DFT results

delta-GeS2 (I41/acd), Ga on Ge's site / r²SCAN+rVV10 with HSE06 band edges (remark: further charges may be stable) / ZPL (e⁻ capture at q = 0): 2.39 eV / Franck–Condon shift for electron capture at charge 0: 0.55 eV / avg. phonon energy (e⁻ capture at q = 0): 28 meV / lower bound on the HR factor for electron capture at charge 0: 19.9 / classical activation energy for non-radiative electron capture by a centre of charge 0: 1.52 eV / PL peak position for radiative electron capture by the 0 charge state: 1.83 eV
CaSrTeSe (#160), vacant tellurium site / r²SCAN+rVV10 with HSE06 band edges (remark: further charges may be stable) / ZPL (e⁻ capture at q = +2): 1.28 eV / Franck–Condon shift for electron capture at charge +2: 0.44 eV / avg. phonon energy (e⁻ capture at q = +2): 17 meV / lower bound on the HR factor for electron capture at charge +2: 25.5 / classical activation energy for non-radiative electron capture by a centre of charge +2: 0.40 eV / PL peak position for radiative electron capture by the +2 charge state: 0.84 eV
α-Ga4GeO8 (#12), substitutional magnesium impurity at the gallium site, on the 4i (0.24, 0, 0.64) site / HSE06 hybrid DFT (remark: further charges may be stable) / ZPL (e⁻ capture at q = 0): 3.35 eV / Franck–Condon shift for electron capture at charge 0: 1.38 eV / avg. phonon energy (e⁻ capture at q = 0): 58 meV / lower bound on the HR factor for electron capture at charge 0: 24.0 / classical activation energy for non-radiative electron capture by a centre of charge 0: 0.70 eV / PL peak position for radiative electron capture by the 0 charge state: 1.96 eV
cubic diamond (C), sodium interstitial / HSE06 hybrid DFT (remark: further charges may be stable) / no-phonon line energy for hole trapping by the defect in charge state 0: 3.91 eV / lattice relaxation energy for hole capture by the 0 charge state: 1.28 eV / average phonon energy ⟨ħω⟩ for hole trapping at a defect of charge 0: 58 meV / Huang–Rhys factor S (lower bound, hole capture, q = 0): 22.3 / classical energy barrier for hole capture by multiphonon emission at charge 0: 1.34 eV / free-to-bound emission peak (radiative hole capture, initial q = 0): 2.62 eV
Al4Mg2Si5O18 (#66), vacant magnesium site / r²SCAN with HSE06 band edges (remark: further charges may be stable) / ZPL (e⁻ capture at q = -1): 3.65 eV / Franck–Condon shift for electron capture at charge -1: 1.46 eV / avg. phonon energy (e⁻ capture at q = -1): 86 meV / lower bound on the HR factor for electron capture at charge -1: 17.0 / classical activation energy for non-radiative electron capture by a centre of charge -1: 0.81 eV / PL peak position for radiative electron capture by the -1 charge state: 2.18 eV
RhSbS3 (#62), antisite sulfur on the antimony sublattice / r²SCAN with HSE06 band edges / ZPL (e⁻ capture at q = +1): 0.76 eV / Franck–Condon shift for electron capture at charge +1: 0.43 eV / avg. phonon energy (e⁻ capture at q = +1): 15 meV / lower bound on the HR factor for electron capture at charge +1: 29.7 / classical activation energy for non-radiative electron capture by a centre of charge +1: 0.06 eV
rhombohedral GaLaO3, native oxygen interstitial / r²SCAN with HSE06 band edges (remark: further charges may be stable) / no-phonon line energy for hole trapping by the defect in charge state -2: 2.76 eV / lattice relaxation energy for hole capture by the -2 charge state: 1.67 eV / free-to-bound emission peak (radiative hole capture, initial q = -2): 1.09 eV / 300 K emission peak width (FWHM) for capture of a VBM hole by the -2 charge state: 0.74 eV
KRbS (#62), vacant sulfur site / r²SCAN+rVV10 with HSE06 band edges (remark: further charges may be stable) / ZPL (e⁻ capture at q = +2): 2.28 eV / Franck–Condon shift for electron capture at charge +2: 0.52 eV / avg. phonon energy (e⁻ capture at q = +2): 18 meV / lower bound on the HR factor for electron capture at charge +2: 29.3 / classical activation energy for non-radiative electron capture by a centre of charge +2: 1.50 eV / PL peak position for radiative electron capture by the +2 charge state: 1.77 eV